1. gold aluminum iron oxide (Au2AlFeO4) (space group R-3m): HISS volume of the unit cell (hexagonal axes) 279.7 Å³, number of formula units Z 3
2. ordered Si0.5Ge0.25Sn0.25 (space group R3m): GFN1-xTB (tight binding) conventional cell volume (hexagonal axes, 12 atoms) 294.9 Å³
3. cesium rhodium nickel sulfide (Cs2Rh2NiS4) (space group Cmme): PET-OMAD-S (machine-learned potential) volume of the conventional unit cell 867.8 Å³, number of formula units Z 4
4. tungsten molybdenum nitride (W5MoN6) (space group Pmm2): PET-OMAD-S (machine-learned potential) cell volume (Z = 1) 120.8 Å³, volume per atom 10.07 Å³
5. fluoranil (C6O2F4) (space group P21/c): r2SCAN+rVV10 volume of the unit cell 275.3 Å³, number of atoms in the cell 24, volume per atom 11.47 Å³
6. Mg2ZrSO3 (space group Cm): LDA volume of the conventional unit cell 204.2 Å³, number of formula units Z 2
7. Mg6RhAg5 intermetallic (space group Immm): r²SCAN unit cell volume 418.1 Å³, number of atoms in the cell 24
8. chromium niobium carbide (Cr2Nb4C3) (space group P-3m1): GGA-PBE cell volume 115.2 Å³, number of formula units Z 1
9. lutetium nickel carbide (LuNi4C4) (space group P42/n): GGA-PBE conventional cell volume (Z = 2) 182.3 Å³, volume per atom 10.13 Å³
10. CdZn2S2Te (space group P3m1): GGA-PBEsol unit cell volume (Z = 1) 143.6 Å³
11. CNCl3 (space group P212121): r2SCAN+D4 cell volume V 467.0 Å³, number of atoms in the cell 20
12. barium titanium tin oxide (Ba2TiSnO6) (space group Fm-3m): r²SCAN conventional cell volume (40 atoms) 536.0 Å³, volume per atom 13.40 Å³
13. LiNaPb2BrCl5 (space group P1): r²SCAN volume of the unit cell 272.5 Å³, number of formula units Z 1
14. Sr3W2O8F2 (space group P-1): r²SCAN volume of the conventional unit cell 227.0 Å³, number of formula units Z 1
15. barium magnesium thallium chloride (BaMgTl2Cl6) (space group R-3): r²SCAN unit cell volume (hexagonal axes, Z = 3) 925.4 Å³
16. Hf2Mo3Re intermetallic (space group R-3m): GGA-PBE volume of the unit cell (hexagonal axes, 18 atoms) 322.6 Å³
17. tantalum iridium telluride (TaIrTe4) (space group Cm): r2SCAN+rVV10 unit-cell volume (12 atoms) 321.8 Å³, volume per atom 26.82 Å³
18. Hf2CN (space group R-3m): r²SCAN volume of the unit cell (hexagonal axes, 12 atoms) 143.7 Å³, volume per atom 11.97 Å³
19. Ag3CuRh2O6 (space group C2/m): r²SCAN unit cell volume (Z = 2) 298.1 Å³
20. indium vanadium carbide (InVC2) (space group R3m): GGA-PBEsol unit-cell volume (hexagonal axes, 12 atoms) 163.6 Å³
21. Ca4RuIn intermetallic (space group C2/c): r²SCAN unit-cell volume 694.3 Å³, number of atoms in the cell 24
22. ZrMnIn5 intermetallic (space group P4/mmm): r²SCAN volume of the conventional unit cell (7 atoms) 155.2 Å³, volume per atom 22.17 Å³
23. Cs3AgO (space group P63/mmc): GGA-PBEsol cell volume 385.5 Å³, number of atoms in the cell 10
24. BaIn2P2 (space group R-3m): GGA-PBEsol cell volume (hexagonal axes, Z = 3) 409.5 Å³
25. Li3Pt4Al intermetallic (space group Im-3m): r²SCAN unit-cell volume 206.2 Å³, number of formula units Z 2
26. calcium manganese oxide (Ca2MnO3) (space group Immm): BLYP volume of the conventional unit cell (12 atoms) 162.0 Å³
27. hafnium titanium niobium nitride (Hf3Ti2NbN6) (space group Amm2): GGA-PBEsol unit-cell volume 256.8 Å³, number of atoms in the cell 24
28. LiBGeS4 (space group C2): GGA-PBEsol cell volume V (Z = 6) 855.8 Å³
29. AlW2 intermetallic (space group Fmmm): EAM (force field) (remark: doubtful: it relaxed to a cell whose proportions differ from the given one's by over 8%) volume of the conventional unit cell 200.6 Å³, number of formula units Z 4
30. LaCrTeO6 (space group P-31c): r2SCAN+rVV10 unit cell volume (18 atoms) 239.0 Å³, volume per atom 13.28 Å³
31. Al8N5P3 (space group P3m1): GGA-PBEsol unit cell volume (Z = 1) 217.9 Å³
32. paraelectric SbSI (space group Pnma): HSE06 cell volume 386.4 Å³, number of atoms in the cell 12